{"formula": "C15H18N2O2", "sg": "P-1", "xc": "r²SCAN+rVV10", "unit cell volume [Å³]": 649.0, "number of formula units Z": 2}
{"formula": "cubic antiperovskite Ca3GeO", "xc": "PET-OMAD-S (machine-learned potential)", "unit cell volume (Z = 1) [Å³]": 101.8}
{"formula": "AsCo3Mn3P2", "sg": "P-62m", "xc": "PBE", "unit cell volume [Å³]": 106.9, "number of formula units Z": 1, "volume per atom [Å³]": 11.87}
{"formula": "intermetallic Mg3Ag2", "sg": "I4/mmm", "xc": "r²SCAN+rVV10", "unit cell volume (Z = 2) [Å³]": 186.1, "volume per atom [Å³]": 18.61}
{"formula": "Cs2SiTe4Zn", "sg": "I-42m", "xc": "PET-OMat-S (machine-learned potential)", "unit cell volume [Å³]": 619.0, "number of atoms in the cell": 16}
{"formula": "antiperovskite OSnSr3", "sg": "Pm-3m", "xc": "MACE-MPA-0+D3(BJ) (machine-learned potential)", "unit cell volume (Z = 1) [Å³]": 132.6, "volume per atom [Å³]": 26.51}
{"formula": "Al3As4B", "sg": "R3m", "xc": "GFN1-xTB (tight binding)", "unit cell volume (hexagonal axes) [Å³]": 469.2, "number of atoms in the cell": 24}
{"formula": "orthorhombic O3PbSr", "xc": "MS2", "unit cell volume [Å³]": 296.2, "number of atoms in the cell": 20, "volume per atom [Å³]": 14.81}
{"formula": "Rb2SnCl6 (rubidium tin chloride)", "sg": "Fm-3m", "xc": "r²SCAN+rVV10", "unit cell volume (36 atoms) [Å³]": 1005}
{"formula": "In3As2Sb", "sg": "Cm", "xc": "r2SCAN", "unit cell volume (24 atoms) [Å³]": 737.0}
{"formula": "high cristobalite (O2Si)", "xc": "rev-vdW-DF2", "unit cell volume (Z = 8) [Å³]": 415.2, "volume per atom [Å³]": 17.30}
{"formula": "CsCl-type AgLa", "sg": "Pm-3m", "xc": "PBE", "unit cell volume (Z = 1) [Å³]": 56.24}
{"formula": "LaRhSb (lanthanum rhodium antimonide)", "sg": "P6_3/mmc", "xc": "r2SCAN", "unit cell volume [Å³]": 300.8, "number of formula units Z": 4}
{"formula": "AsIn6P3Sb2", "sg": "Cm", "xc": "SevenNet-0 (machine-learned potential)", "unit cell volume (Z = 2) [Å³]": 724.2}
{"formula": "GeHgS4Zn", "sg": "P-42c", "xc": "HSE06", "unit cell volume [Å³]": 331.2, "number of formula units Z": 2, "volume per atom [Å³]": 23.66}
{"formula": "Ir5Sn2", "sg": "P4/mmm", "xc": "HSE06", "unit cell volume [Å³]": 117.9, "number of atoms in the cell": 7, "volume per atom [Å³]": 16.84}
{"formula": "intermetallic AuPd2In3", "sg": "P4/mmm", "xc": "HSE06", "unit cell volume (Z = 1) [Å³]": 109.3}
{"formula": "SSeZr", "sg": "R3m", "xc": "PBE+D3(BJ)", "unit cell volume (hexagonal axes) [Å³]": 206.3, "number of atoms in the cell": 9}
{"formula": "LaPo", "sg": "Fm-3m", "xc": "PET-MAD-S 1.6 (machine-learned potential)", "unit cell volume [Å³]": 286.1, "number of formula units Z": 4, "volume per atom [Å³]": 35.76}
{"formula": "ordered ScGa0.5Al0.5O3", "sg": "R3", "xc": "PBE", "unit cell volume (hexagonal axes) [Å³]": 315.5, "number of atoms in the cell": 30}
{"formula": "PdTeSe", "sg": "P21/m", "xc": "PET-OMat-S (machine-learned potential)", "unit cell volume [Å³]": 139.1, "number of formula units Z": 2, "volume per atom [Å³]": 23.19}
{"formula": "As2S3Sc4", "sg": "P-1", "xc": "r²SCAN+rVV10", "unit cell volume [Å³]": 757.1, "number of formula units Z": 4}
{"formula": "ZrW2TiSi4 (zirconium tungsten titanium silicide)", "sg": "Pmm2", "xc": "PBEsol", "unit cell volume [Å³]": 123.8, "number of formula units Z": 1}
{"formula": "BaSrCu2Si2", "sg": "P-6m2", "xc": "PBEsol", "unit cell volume (24 atoms) [Å³]": 552.8}
{"formula": "VTe2 (vanadium telluride)", "sg": "P-3m1", "xc": "r²SCAN+rVV10", "unit cell volume [Å³]": 78.13, "number of formula units Z": 1, "volume per atom [Å³]": 26.04}
{"formula": "intermetallic Co3Ag2Cu2", "sg": "I4mm", "xc": "PBEsol", "unit cell volume [Å³]": 175.7, "number of atoms in the cell": 14, "volume per atom [Å³]": 12.55}
{"formula": "Ga6AlP2As5", "sg": "Cm", "xc": "SevenNet-l3i5 (machine-learned potential)", "unit cell volume (Z = 2) [Å³]": 638.1}
{"formula": "intermetallic Ti2Sn", "sg": "P6_3/mmc", "xc": "r²SCAN+SOC", "unit cell volume (Z = 2) [Å³]": 108.8}
{"formula": "Ir3Pd5", "sg": "Cmmm", "xc": "vdW-DF2", "unit cell volume (Z = 2) [Å³]": 263.4}
{"formula": "HfTi3Zn2", "sg": "P4mm", "xc": "r2SCAN", "unit cell volume [Å³]": 101.6, "number of formula units Z": 1}
{"formula": "TaN (tantalum nitride)", "sg": "P6_3/mmc", "xc": "LAK", "unit cell volume [Å³]": 43.64, "number of atoms in the cell": 4}
{"formula": "La4Y3AlO12", "sg": "P-1", "xc": "PBEsol", "unit cell volume [Å³]": 280.0, "number of atoms in the cell": 20}